Computed values

Crystal & Space group & Case & Theory & Remark & Result \\
\hline
orthorhombic perovskite barium zirconium trisulfide & - & substitutional Cl on the S site, 4c site (0.5, 0.25, 0.56), most favorable growth conditions for this defect & r2SCAN+rVV10 with HSE06 band edges & - & defect formation energy at the valence band maximum (q = +1) -1.39 eV; defect formation energy at the valence band maximum (q = 0) 0.42 eV \\
monoclinic Hf2RhIrAs2 & No. 6 & substitutional Te on the As site, 1b lattice site, (x, y, z) = (0.12, 0.5, 0.88), growth limit where this defect forms most easily & r2SCAN with HSE06 band edges & - & defect formation energy at the valence band maximum (q = +1) -0.02 eV; defect formation energy at the valence band maximum (q = 0) 0.54 eV \\
orthorhombic MgGeN2 & Pna21 & Ge on Mg's site, in the growth that favours it most & r2SCAN with HSE06 band edges & further charges may be stable & defect formation energy at the valence band maximum (q = +2) -2.30 eV; defect formation energy at the valence band maximum (q = +1) 0.95 eV; defect formation energy at the valence band maximum (q = 0) 4.01 eV \\
BaAuSF & Cmme & N on S's site, in the growth that favours it most & r2SCAN with HSE06 band edges & - & defect formation energy at the valence band maximum (q = +1) 4.17 eV; defect formation energy at the valence band maximum (q = 0) 3.68 eV; defect formation energy at the valence band maximum (q = -1) 4.96 eV \\
orthorhombic antimony(III) selenide & No. 62 & substitutional Er on the Sb site, 4c site (0.03, 0.25, 0.17), most favorable growth conditions for this defect & r2SCAN+rVV10 with HSE06 band edges & - & defect formation energy at the valence band maximum (q = +2) -0.14 eV; defect formation energy at the valence band maximum (q = +1) 0.38 eV; defect formation energy at the valence band maximum (q = 0) 0.35 eV; defect formation energy at the valence band maximum (q = -1) 1.95 eV; defect formation energy at the valence band maximum (q = -2) 2.85 eV \\
triclinic YAg2GaS4 & No. 1 & substitutional Mg on the Y site, 1a site (0.38, 0.59, 0.97), most favorable growth conditions for the defect & r2SCAN with HSE06 band edges & - & defect formation energy at the valence band maximum (q = +1) 0.47 eV; defect formation energy at the valence band maximum (q = 0) 0.52 eV; defect formation energy at the valence band maximum (q = -1) 1.02 eV \\
akimotoite (MgSiO3) & R-3 & interstitial Mg, in the growth that favours it most & r2SCAN with HSE06 band edges & further charges may be stable & defect formation energy at the valence band maximum (q = +2) -5.33 eV \\
sulvanite Cu3NbTe4 & - & Te self-interstitial, defect formation energy minimized over growth conditions & r2SCAN+rVV10 with HSE06 band edges & further charges may be stable & defect formation energy at the valence band maximum (q = +1) 1.80 eV; defect formation energy at the valence band maximum (q = 0) 2.34 eV; defect formation energy at the valence band maximum (q = -1) 3.75 eV \\
6H-zinc(II) sulfide & - & S on the Zn site, 2a site (0, 0, 0), most favorable growth conditions for the defect & r2SCAN with HSE06 band edges & - & defect formation energy at the valence band maximum (q = +2) 1.42 eV; defect formation energy at the valence band maximum (q = +1) 1.67 eV; defect formation energy at the valence band maximum (q = 0) 2.35 eV; defect formation energy at the valence band maximum (q = -1) 4.31 eV; defect formation energy at the valence band maximum (q = -2) 6.47 eV \\
monoclinic BiInTeS2 & No. 11 & interstitial H atom, defect formation energy minimized over growth conditions & r2SCAN+rVV10 with HSE06 band edges & - & defect formation energy at the valence band maximum (q = +1) 0.13 eV; defect formation energy at the valence band maximum (q = -1) 2.92 eV \\
beta-LiAsSe2 & - & Li-site vacancy, defect formation energy minimized over growth conditions & r2SCAN with HSE06 band edges & further charges may be stable & defect formation energy at the valence band maximum (q = +1) 0.95 eV; defect formation energy at the valence band maximum (q = 0) 0.96 eV; defect formation energy at the valence band maximum (q = -1) 1.32 eV \\
monoclinic C8H8O2 & No. 14 & substitutional Cl on the O site, defect on 4e at 0.11, 0.05, 0.87, at the chemical potentials of the phases the host would decompose to & r2SCAN+rVV10 with HSE06 band edges & further charges may be stable & defect formation energy at the valence band maximum (q = 0) 1.82 eV; defect formation energy at the valence band maximum (q = -1) 6.35 eV \\
Y2ZnO4 & C2/m & Y vacancy, site 4i at 0.11 0 0.45, in the growth that favours it most & r2SCAN with HSE06 band edges & - & defect formation energy at the valence band maximum (q = +3) 3.66 eV; defect formation energy at the valence band maximum (q = 0) 4.71 eV; defect formation energy at the valence band maximum (q = -1) 5.91 eV; defect formation energy at the valence band maximum (q = -2) 7.45 eV; defect formation energy at the valence band maximum (q = -3) 9.42 eV \\
K2CdO2 & Pbcn & Cd vacancy, in the growth that favours it most & r2SCAN with HSE06 band edges & - & defect formation energy at the valence band maximum (q = +1) 1.45 eV; defect formation energy at the valence band maximum (q = 0) 2.31 eV; defect formation energy at the valence band maximum (q = -1) 3.20 eV; defect formation energy at the valence band maximum (q = -2) 5.05 eV \\
tetragonal AgCu2AsS4 & No. 121 & S self-interstitial, defect formation energy minimized over growth conditions & r2SCAN with HSE06 band edges & - & defect formation energy at the valence band maximum (q = +1) 1.20 eV; defect formation energy at the valence band maximum (q = 0) 1.76 eV; defect formation energy at the valence band maximum (q = -1) 3.46 eV \\
tetragonal Zr3GeO8 & No. 121 & Ge self-interstitial, defect formation energy minimized over growth conditions & r2SCAN with HSE06 band edges & further charges may be stable & defect formation energy at the valence band maximum (q = +4) -6.72 eV; defect formation energy at the valence band maximum (q = +3) -3.11 eV; defect formation energy at the valence band maximum (q = +2) -0.26 eV; defect formation energy at the valence band maximum (q = +1) 3.85 eV; defect formation energy at the valence band maximum (q = 0) 6.62 eV; defect formation energy at the valence band maximum (q = -1) 11.25 eV \\